Simulation summary

r2SCAN+U shifted to the HSE06 gap run on BaSr₇Mo₈O₂₄ (No. 3) finished: direct absorption edge (α = 10 μm⁻¹) = 1.68 eV
PET-OMat-S (machine-learned potential) run on MgNiZn (No. 74) (remark: without LO-TO splitting) finished: highest-frequency Γ mode without LO–TO splitting = 314 cm⁻¹
r2SCAN run on Tm₃PbC (No. 221), interchange of one Pb atom and one Tm atom, charge: 0 finished: antisite pair formation energy (nearby sites) = 5.70 eV
r2SCAN run on Sr2MoOS3 (P21) finished: cell volume per atom = 21.4 Å3/atom